Calculated properties

K at the Ba position (KBa) in rock-salt BaTe was studied in HSE06 hybrid DFT (remark: further charges may be stable), where its (0/-1) acceptor level above the valence band equals 0.08 eV and its (0/-1) acceptor level below the conduction band equals 2.23 eV.
the Y-Pd-Ag compound Y$_2$Pd$_5$Ag (I4/mmm, No. 139) was studied in DFT (PBEsol), where its DOS near E$_F$ (about ±0.4 eV) equals 0.178 states/eV per atom.
P3121 GeO2(10-11) on R-3m B(11-20) was studied in r²SCAN+rVV10 with HSE06 band edges, where its VBO (GeO$_2$ − B) equals -5.16 eV and its CBO (GeO$_2$ − B) equals -1.78 eV.
the La-Rh-Pd compound La$_2$RhPd (Amm2, No. 38) was studied in r2SCAN meta-GGA, where its absorptive part of the interband relative permittivity at 3 eV equals 14 and its absorptive part of the interband relative permittivity at 5 eV equals 7.7.
Tl3MoNF5 (P1) was studied in r²SCAN+U (remark: the magnetic order is undecided), where its net magnetic moment μ equals 0.10 μB per atom.
the La-Ni-Ga compound La$_2$NiGa$_7$ (P$\bar{4}$m2, No. 115) was studied in r2SCAN meta-GGA, where its L* equals 82, its CIELAB a* equals 1, its CIE b* equals 4 and its chroma in the CIE L*a*b* colour space equals 4.
Within r2SCAN meta-GGA, the calcium indium fluoride CaInF$_3$ (R3m, No. 160) (remark: without LO-TO splitting) is found to have an ω$_{max}$(Γ) of 370 cm-1.
Within r2SCAN meta-GGA, the scandium ruthenium germanide Sc$_5$Ru$_4$Ge (P4/mmm, No. 123) is found to have a bulk modulus of 138 GPa.
Within r2SCAN meta-GGA, As$_3$Rh$_6$SbSr (P$\bar{6}$m2, No. 187) is found to have an absorptive part of the interband relative permittivity at 0.5 eV of 55, an absorptive part of the interband relative permittivity at 0.75 eV of 34, an absorptive part of the interband relative permittivity at 1 eV of 27, an absorptive part of the interband relative permittivity at 1.25 eV of 26, an absorptive part of the interband relative permittivity at 1.5 eV of 25 and an absorptive part of the interband relative permittivity at 2 eV of 22.
YIrAl (Pbcm) was studied in r2SCAN meta-GGA, where its ratio of absorption cross-section to particle volume for a small sphere suspended in water at wavelengths of 400 to 700 nm equals 15 μm²/μm³ and its ratio of absorption cross-section to particle volume for a small sphere suspended in water at wavelengths of 700 to 1350 nm equals 5.0 μm²/μm³.
Within r2SCAN meta-GGA, HfZr5In4 (P4/mmm) is found to have a shear modulus of 52.2 GPa, an elastic modulus (E) of 133 GPa, a Poisson's ratio ν of 0.28, a D$_{calc}$ of 8.16 g/cm3, a bulk modulus −V(∂P/∂V) of 100 GPa and a Ranganathan–Ostoja-Starzewski anisotropy index of 1.2.
the Ni-Cu compound Ni$_7$Cu$_3$ (C2/m, No. 12) was studied in r²SCAN + spin-orbit coupling, where its spin magnetization equals 0.44 T. Experimentally, Cu0.3Ni0.7 (alloy) has a saturation magnetisation of 0.17 T (150 K, 23.4 nm thick film, at 4.5 kOe, polarized neutron reflectometry).
1L-BiOCl in contact with 1T-TaS$_2$ was studied in r²SCAN+rVV10, where its work per unit area to rigidly separate the interface equals 0.232 J m-2, its interlayer distance equals 3.192 Å and its contact work function equals 5.195 eV.
Within r²SCAN+rVV10, C$_9$H$_9$CuIN$_3$ (P$\bar{1}$, No. 2) is found to have a linear pressure coefficient of E$_g$ of 12.5 meV/GPa, a calculated dE_g/d ln V of -0.16 eV, a calculated hydrostatic deformation potential of the lowest direct gap (dE/d ln V) of -0.16 eV and a bulk modulus −V(∂P/∂V) of 12.6 GPa.
the bismuth manganese fluoride Bi$_2$MnF$_8$ (C2/m, No. 12) was studied in r²SCAN+U, where its stiffness coefficient c$_{11}$ equals 134 GPa, its stiffness coefficient c$_{12}$ equals 98.5 GPa, its stiffness coefficient c$_{13}$ equals 64.3 GPa, its stiffness coefficient c$_{22}$ equals 178 GPa, its stiffness coefficient c$_{23}$ equals 118 GPa and its stiffness coefficient c$_{33}$ equals 138 GPa.
the Y-Hf-Fe compound YHf$_3$Fe$_8$ (R3m, No. 160) was studied in r2SCAN meta-GGA, where its average partial charge on yttrium by Bader partitioning equals 1.43 e, its average partial charge on hafnium by Bader partitioning equals 1.25 e and its average partial charge on iron by Bader partitioning equals -0.65 e.